Computed values

- Ti3Ge3Sb2S [#11]: DFT-r2SCAN net spin moment 0.00 μ_B/atom
- Mn2ZnCs2Te4 [#134]: r2SCAN+rVV10 cell volume per atom 34.4 Å³/atom
- ordered Ge0.75Si0.25 [#115]: GFN1-xTB (tight binding) cell volume per atom 23.7 Å³/atom
- Ni2Te [#164]: r2SCAN+rVV10 ρ 7.99 g/cm3, cohesive energy 4.23 eV atom⁻¹, density of states at the Fermi level 0.604 per eV per atom